Computed values

We ran r2SCAN on Cu2HgSiSe4 (space group Pmn2_1, #31) and found that its unit cell volume is 361.0 Å³ and its number of formula units Z is 2.
We ran HSE06 on Mn5Fe2Pd7 (space group P4/mmm, #123) (remark: not the ground state; doubtful: the cell isn't fully relaxed) and found that its unit cell volume (14 atoms) is 214.5 Å³.
When NaYO2 (space group I4_1/amd, #141) is calculated with r2SCAN, the unit cell volume (16 atoms) is 215.8 Å³ and the volume per atom is 13.49 Å³.
We ran optB88-vdW on Y3Ge2 (space group R-3m, #166) and found that its unit cell volume (hexagonal axes) is 434.7 Å³, its number of atoms in the cell is 15 and its volume per atom is 28.98 Å³.
We ran r2SCAN on ZnIrCl6 (space group R-3, #148) and found that its unit cell volume (hexagonal axes, Z = 3) is 503.6 Å³.
We ran HSE06 on B3 BeS and found that its unit cell volume (Z = 4) is 114.4 Å³ and its volume per atom is 14.30 Å³.
When TaCo2Al5 (space group I4/mmm, #139) is calculated with HISS+SOC, the unit cell volume (Z = 2) is 212.2 Å³.
We ran r2SCAN on K2GaBO4 (space group F-43m) and found that its unit cell volume (Z = 4) is 429.9 Å³.
When BSbO4 (space group P3_121, #152) is calculated with PBE, the unit cell volume (Z = 3) is 218.4 Å³ and the volume per atom is 12.13 Å³.
When CaGaSiH (space group P3m1, #156) is calculated with PBEsol, the unit cell volume is 65.97 Å³, the number of formula units Z is 1 and the volume per atom is 16.49 Å³.
When Cr5CoIr6 (space group Immm, #71) is calculated with r2SCAN, the unit cell volume (24 atoms) is 321.6 Å³.
We ran rVV10 on HfNbZrS6 (space group R3, #146) and found that its unit cell volume (hexagonal axes) is 587.1 Å³ and its number of atoms in the cell is 27.
We ran WC on rock-salt CsCl and found that its unit cell volume (Z = 4) is 330.6 Å³.
We ran r2SCAN+rVV10 on LaBi3O6 (space group I-42m, #121) and found that its unit cell volume (Z = 8) is 1418 Å³.
When YHfN2 (space group R-3m, #166) is calculated with r2SCAN, the unit cell volume (hexagonal axes, 12 atoms) is 154.5 Å³.
When VOF (space group P4_12_12, #92) is calculated with r2SCAN+D3(BJ), the unit cell volume is 129.8 Å³ and the number of formula units Z is 4.
When Mg2Ge2N3Cl3 (space group R3, #146) is calculated with PET-OMAD-S (machine-learned potential), the unit cell volume (hexagonal axes) is 452.1 Å³ and the number of formula units Z is 3.
We ran MS1 on TiSi2S6 (space group P-31m, #162) and found that its unit cell volume (Z = 1) is 156.6 Å³.
When VMnCo2 (space group Fm-3m, #225) is calculated with PBE, the unit cell volume (16 atoms) is 190.1 Å³.
When ZrIrCu (space group Cmcm) is calculated with PBEsol, the unit cell volume (12 atoms) is 192.3 Å³ and the volume per atom is 16.02 Å³.
When CsCl-type MnPd is calculated with PBEsol, the unit cell volume (2 atoms) is 28.37 Å³.
We ran r2SCAN on Mn2PtNi6 (space group C2/m) and found that its unit cell volume is 213.1 Å³, its number of formula units Z is 2 and its volume per atom is 11.84 Å³.
We ran PBEsol on Pb4ZrO6 (space group R-3c, #167) and found that its unit cell volume (hexagonal axes) is 1071 Å³, its number of atoms in the cell is 66 and its volume per atom is 16.23 Å³.
We ran HSE06 on SrB4O7 (space group P4_12_12, #92) and found that its unit cell volume is 401.8 Å³ and its number of atoms in the cell is 48.